| Formula | Symmetry | Theory | Result |
|---|---|---|---|
| NaTl2SrBr5 | Cmc21 | r2SCAN+rVV10 | principal EFG component Vzz at the Na site 0.81 ×10²¹ V/m²; EFG asymmetry (Na) 0.73; magnitude of e²qQ/h at the Na site 2.04 MHz; highest Na NQR frequency 1.11 MHz; principal EFG component Vzz at the Sr site 2.10 ×10²¹ V/m²; EFG asymmetry (Sr) 0.22 |
| Bi2Sb2Te3 | R-3m, rhombohedral | r2SCAN+rVV10 | principal EFG component Vzz at the Bi site 4.75 ×10²¹ V/m²; EFG asymmetry (Bi) 0.00; magnitude of e²qQ/h at the Bi site 48.5 MHz; highest Bi NQR frequency 8.08 MHz |